Computed values

Calculations on TaSi (#109) with TM yield a conventional cell volume of 133.4 Å³ and a number of atoms in the cell of 8. Calculations on B2 TiPd (Pm-3m) with PW91 yield a unit cell volume (Z = 1) of 31.96 Å³. Calculations on BaCoRhGe2 (#119) with r2SCAN yield a unit-cell volume of 205.7 Å³ and a number of atoms in the cell of 10. With r2SCAN, we obtain for PbBi2NpO8 (#65) a cell volume V (Z = 2) of 385.7 Å³. With HSE06, we obtain for LaWN3 (#29) a conventional cell volume (40 atoms) of 512.4 Å³. Calculations on La3IrAl3Ge2 (#189) with r2SCAN yield a conventional cell volume of 203.1 Å³ and a number of atoms in the cell of 9. With RPBE, we obtain for anti-Ruddlesden-Popper Ba4Sb2O (#139) a cell volume (14 atoms) of 531.1 Å³ and a volume per atom of 37.94 Å³. With MS1, we obtain for RbIrS2 (#164) a unit cell volume (4 atoms) of 86.16 Å³. Calculations on RbCuCl3 (#15) with r2SCAN+U+rVV10 yield a unit cell volume of 493.4 Å³ and a number of atoms in the cell of 20. Calculations on TeMoO6 (Cmcm) with PET-MAD-S 1.6 (machine-learned potential) yield a volume of the conventional unit cell of 434.6 Å³, a number of atoms in the cell of 32 and a volume per atom of 13.58 Å³. Calculations on Li5InSe4 (#11) with r2SCAN yield a unit-cell volume of 410.8 Å³ and a number of atoms in the cell of 20. Calculations on SrIn2O4 (Pnma) with LAK yield a cell volume V (28 atoms) of 383.3 Å³. With r2SCAN+rVV10, we obtain for SrIrCoB2 (#119) a cell volume of 149.0 Å³ and a number of formula units Z of 2. With PBEsol, we obtain for Sc4P2Se3 (C2/m) a cell volume (Z = 2) of 392.2 Å³ and a volume per atom of 21.79 Å³. With r2SCAN, we obtain for V3Mo2Al (#123) a unit-cell volume (Z = 1) of 86.05 Å³ and a volume per atom of 14.34 Å³. Calculations on Lu2O3 (#164) with revPBE yield a cell volume of 66.95 Å³, a number of atoms in the cell of 5 and a volume per atom of 13.39 Å³.